Simulation summary

barium silver gold antimonide BaAgAuSb2 (P4/nmm, No. 129) | r²SCAN+rVV10 | mass per unit volume: 8.56 g/cm3